- marcasite-type CuSe2, (010) surface plane, thickness t = 9.2 Å: DFT (PBE) (remark: doubtful: it includes the strain energy of another functional's geometry) surface formation energy 0.16 J/m^2
- face-centered cubic Ir, (001) surface plane, thickness t = 15.3 Å: vdW-DF-C09 (remark: doubtful: it includes the strain energy of another functional's geometry) surface formation energy 3.94 J/m^2
- wurtzite InN, (11-20) surface plane, thickness t = 3.5 Å: PW91 (remark: doubtful: it includes the strain energy of another functional's geometry) surface formation energy 1.12 J/m^2
- InGaAlAs3 (indium gallium aluminum arsenide) (space group Cm), (010) surface plane, thickness t = 6.2 Å: PBE+D3 (remark: doubtful: it includes the strain energy of another functional's geometry) surface formation energy 0.80 J/m^2
- C16 Zr2Ni (space group I4/mcm), (101) surface plane, thickness t = 10.2 Å: PET-OMat-S (machine-learned potential) surface formation energy 1.63 J/m^2
- BaGa2As2 (barium gallium arsenide) (space group P2_1/c), (010) surface plane, thickness t = 10.1 Å: DFT (PBE) surface formation energy 0.74 J/m^2
- PtTh2N2 (space group P-3m1), (01-11) surface: DFT (r2SCAN) surface formation energy 0.88 J/m^2
- In3AlGa2N6 (space group P31m), (10-10) surface, 5.1 Å film: DFT (PBE) surface formation energy 1.29 J/m^2
- perovskite-type ScRh3B, (100) surface plane: DFT (r2SCAN) surface formation energy 2.23 J/m^2
- Ti-Ga-Al compound Ti2GaAl (space group Pmmm), (110) surface plane, thickness t = 4.6 Å: MACE-MPA-0 (machine-learned potential) surface formation energy 1.52 J/m^2
- CaBi2 (space group Cmcm), (021) surface: DFT (PBE) surface formation energy 0.43 J/m^2
- Na-Zn-Sn compound Na6ZnSn2 (space group C2/m), (010) surface plane, thickness t = 10.9 Å: DFT (PBE) (remark: doubtful: it includes the strain energy of another functional's geometry) surface formation energy 0.40 J/m^2
- half-Heusler MgNiBi, (110) surface plane, thickness t = 8.9 Å: PET-OMat-S (machine-learned potential) surface formation energy 0.79 J/m^2
- HgMo6S8 (mercury molybdenum sulfide) (space group R-3), (3-1-21) surface plane: DFT (r2SCAN) surface formation energy 0.58 J/m^2
- NaThHf2Pd5 (space group P4/nmm), (001) surface: r2SCAN+rVV10 surface formation energy 0.25 J/m^2
- Li-Y-Ru compound LiY2Ru (space group Fm-3m), (210) surface plane: r2SCAN+rVV10 surface formation energy 1.28 J/m^2
- antiperovskite Ca3SnO (space group Pm-3m), (100) surface plane: DFT (PBE) surface formation energy 0.93 J/m^2
- TlAlPAs (space group Pm), (010) surface, 14.6 Å film: DFT (PBE) surface formation energy 0.40 J/m^2
- In2AsSb (space group R-3m), (11-20) surface plane, thickness t = 6.2 Å: DFT (PBE) surface formation energy 0.46 J/m^2
- Ni-Cu compound NiCu (space group P-6m2), (11-20) surface plane, thickness t = 8.6 Å: PET-OMat-S (machine-learned potential) surface formation energy 2.09 J/m^2
- GeSiO4 (space group Cmmm), (010) surface plane, thickness t = 9.2 Å: DFT (PBE) (remark: doubtful: it includes the strain energy of another functional's geometry) surface formation energy 1.12 J/m^2
- r-BS, (0001) surface plane: DFT (r2SCAN) surface formation energy 0.03 J/m^2
- MoCrSiGe (space group P2_1), (001) surface plane, thickness t = 14.5 Å: DFT (PBE) surface formation energy 2.19 J/m^2
- LiPdTe (lithium palladium telluride) (space group F-43m), (111) surface plane: r2SCAN+rVV10 surface formation energy 0.76 J/m^2
- Lu-Mo-Ru compound LuMoRu2 (space group Fm-3m), (331) surface plane: r2SCAN+rVV10 surface formation energy 2.14 J/m^2
- Zr-Cu-Zn compound ZrCu2Zn (space group Fm-3m), (311) surface plane: r2SCAN+rVV10 surface formation energy 2.15 J/m^2
- potarite (PdHg) (space group P4/mmm), (111) surface: DFT (PBE) surface formation energy 0.84 J/m^2
- MoPt2-type VNi2, (100) surface plane, thickness t = 3.7 Å: DFT (PBEsol) surface formation energy 2.93 J/m^2
- AcMg2Ga2 (space group P4/mmm), (111) surface: DFT (r2SCAN) surface formation energy 0.89 J/m^2
- rutile GeO2 (space group P42/mnm), (001) surface, 8.7 Å film: DFT (PBE) surface formation energy 1.85 J/m^2
- CdZnS2 (cadmium zinc sulfide) (space group P3m1), (11-20) surface plane, thickness t = 8.0 Å: CHGNet 0.3.0+D3(BJ) (machine-learned potential) surface formation energy 0.44 J/m^2
- delafossite AgInO2 (space group R-3m), (01-15) surface plane: r2SCAN+rVV10 surface formation energy 1.19 J/m^2